- ZrSr<sub>2</sub>O<sub>2</sub>S<sub>2</sub> (I4/mmm): r²SCAN+SOC r2SCAN band gap with spin-orbit coupling 2.78 eV
- ZnCdMg<sub>14</sub>O<sub>16</sub> (P4/mmm): HSE06 total magnetic moment per atom 0.00 μB per atom
- orthorhombic BiSbSe<sub>3</sub> (Pnma), F-for-Se substitution (F<sub>Se</sub>), growth environment most conducive to this defect, lattice site 4c (0.37, 0.25, 0.56): r²SCAN+rVV10 with HSE06 band edges (remark: further charges may be stable) formation energy at the VBM for charge state +1 -0.32 eV, formation energy at the VBM for charge state -1 2.16 eV
- TaInBa<sub>4</sub>O<sub>8</sub> (Cmmm): HSE06 theoretical energy gap 4.88 eV
- yttrium dioxymonocyanamide (Y<sub>2</sub>O<sub>2</sub>(CN<sub>2</sub>)) (P6<sub>3</sub>/mmc): r²SCAN energy above the ground-state hull 0.0 meV per atom, cohesive energy per atom 6.84 eV/atom, density 4.26 g/cm³
- MnIr(112) [P4/mmm] on top of Bi<sub>2</sub>SiO<sub>5</sub>(110) [Cmc2<sub>1</sub>]: r²SCAN+rVV10 shortest interatomic distance across the interface 1.83 angstrom, interfacial dipole energy 0.80 eV
- V<sub>2</sub>HfLi<sub>3</sub>S<sub>6</sub> (C2/m): r²SCAN energy above the ground-state hull 0.0 meV per atom, cohesive energy per atom 4.74 eV/atom, density 4.09 g/cm³, heat of formation with spin-orbit effects included -1.554 eV/atom
- Ru3CoPtNi (P4mm): AM05 total magnetic moment per atom 0.18 μB per atom
- Sn<sub>4</sub>PdRh<sub>3</sub> (Pm): r²SCAN principal EFG component V<sub>zz</sub> at the Pd site -7.74 ×10²¹ V/m², asymmetry parameter of the electric field gradient at Pd 0.30, Pd quadrupolar coupling constant C<sub>Q</sub> (absolute value) 124 MHz, highest nuclear quadrupole resonance frequency of palladium 36.4 MHz
- potassium biselenite (KHSeO<sub>3</sub>) (P-1), free carriers (electrons): r²SCAN+SOC S (300 K, doping 1e+18 cm⁻³) -620 μV/K, S (300 K, doping 1e+19 cm⁻³) -423 μV/K, S (300 K, doping 1e+20 cm⁻³) -230 μV/K, S (300 K, doping 1e+21 cm⁻³) -76 μV/K
- FeMnGe (Pmmn), +0.8% biaxial strain parallel to (001): GGA-PBEsol total magnetic moment per atom 1.59 μB per atom
- InSrF<sub>5</sub> (C2/c), holes in the valence band: r²SCAN+SOC (remark: The holes are so heavy that they may hop rather than move in bands, which the calculation assumes) S (900 K, doping 1e+18 cm⁻³) 910 μV/K, S (900 K, doping 1e+19 cm⁻³) 712 μV/K, S (900 K, doping 1e+20 cm⁻³) 514 μV/K, S (900 K, doping 1e+21 cm⁻³) 316 μV/K
- ordered Cd<sub>0.25</sub>Zn<sub>0.75</sub>Se (I-42m): r²SCAN cell volume per atom 24.0 Å3/atom
- LaPd2ZnGa (I-4m2): r²SCAN worst-axis resistivity scaling figure of merit ρ<sub>0</sub> × λ 21.8 ×10⁻¹⁶ Ω m²
- AlInScAg (Pmmm): GGA-PBEsol cell volume per atom 18.8 Å3/atom
- CaPtO<sub>3</sub>(110) [Cmcm] on top of CdSe(110) [F-43m]: r²SCAN+rVV10 work of separation W<sub>sep</sub> 1.02 J m⁻², shortest interatomic distance across the interface 2.12 angstrom, interfacial dipole energy 0.28 eV
- PaS<sub>3</sub> (P2<sub>1</sub>/m): r²SCAN+rVV10 smallest sulfur–sulfur separation d<sub>min</sub> 2.09 angstrom, shortest Pa–S bond length 2.63 angstrom
- Zn<sub>2</sub>Pd<sub>8</sub>Mn (C2/m): r²SCAN bulk modulus B 164 GPa
- RhRu<sub>5</sub>Y<sub>6</sub> (Immm): r²SCAN 400–700 nm absorption cross section per volume of a sphere in water in the small-particle limit 20 μm²/μm³, 700–1350 nm absorption cross section per volume of a sphere in water in the small-particle limit 8.2 μm²/μm³
- ZnMgLaSr (F-43m): r²SCAN formation energy per atom -0.11 eV/atom
- GaFe<sub>7</sub>N<sub>2</sub> (Fm-3m): r²SCAN formation energy per atom -0.06 eV/atom
- Ga<sub>8</sub>Ir<sub>2</sub>Mn (C2/m): r²SCAN manganese 3d density of states at the Fermi energy per eV per manganese atom 0.58, iridium 5d density of states at the Fermi energy per eV per iridium atom 0.20, gallium 4s density of states at the Fermi energy per eV per gallium atom 0.045, gallium 4p density of states at the Fermi energy per eV per gallium atom 0.14
- Cu<sub>4</sub>PtPd (F-43m): r²SCAN smallest copper–copper separation d<sub>min</sub> 2.37 angstrom, shortest Pd–Cu bond length 2.78 angstrom, shortest Pt–Cu bond length 2.78 angstrom
- Na<sub>4</sub>P<sub>4</sub>O<sub>12</sub>·4H<sub>2</sub>O (P-1), holes in the valence band: HSE06+SOC (remark: The holes are so heavy that they may hop rather than move in bands, which the calculation assumes) peak τ-scaled power factor σS²/τ at room temperature 2.3 ×10¹⁰ W/(m K² s), peak τ-scaled power factor σS²/τ at 600 K 2.1 ×10¹⁰ W/(m K² s), peak τ-scaled power factor σS²/τ at 900 K 2.0 ×10¹⁰ W/(m K² s)